Calculated properties

CsSnBrCl2 (I4/mcm) / r2SCAN+rVV10 / hole effective mass in the ab plane: 0.19 m_e / hole mass parallel to the c-axis: 0.080 m_e
In(101) [I4/mmm] on CoAl(110) [Pm-3m] / r2SCAN+rVV10 / work of separation: 2.23 J/m2 / shortest distance across the interface: 2.61 Å / V_CPD: -0.955 eV
Rb4Mg3H10 (Cmce), holes / r2SCAN + spin-orbit coupling / maximum power factor per unit relaxation time (PF/τ) at 300 K: 10 ×10¹⁰ W/(m K² s) / maximum power factor per unit relaxation time (PF/τ) at 600 K: 15 ×10¹⁰ W/(m K² s)
Au2AgZn (P4/mmm), (1 1 0)-oriented surface, film thickness 6.3 Å / r2SCAN+D3(BJ) / work function: 4.6 eV